Computed values

Formula; System; Theory; Remark; ΔE_mix vs. isostructural 2D Hf3TiS8 and 2D Zr3TiS8 [meV/atom]
HfZr2TiS8; sheet; DFT (LDA); doubtful: it includes the strain energy of another functional's geometry; -0.018